AgInMg2O4 [I-42m, #121] by GGA-PBEsol => volume of the conventional unit cell 220.3 Å³, number of atoms in the cell 16
Hf2MgZr6 [P-6m2, #187] by r²SCAN => volume of the conventional unit cell 210.0 Å³, number of atoms in the cell 9